Simulation summary

When barium triselenide (space group Cmcm) is calculated with r2SCAN, the transverse wave speed cT in a polycrystalline solid is 1.372 km s⁻¹ and the Debye temperature (elastic) is 140.7 K.